First-principles data

- CsKO (cesium potassium oxide) in R3m, No. 160: r²SCAN+rVV10 calculated bandgap energy 1.73 eV